Computed values

Compound  Space group  Functional  Remark  Magnetic moment [μB/formula unit]
trigonal Pb2Sc4CN2  P-3m1  DFT (r2SCAN)  the magnetic order is undecided  0.7
rhombohedral Cd15Mg2K2  R-3m  DFT (r2SCAN)  -  0.00
orthorhombic Al2Cu2SeS3  Cmm2  HSE06+D3  -  0.00
cubic BiIn4As3  P-43m  r2SCAN+rVV10  -  0.00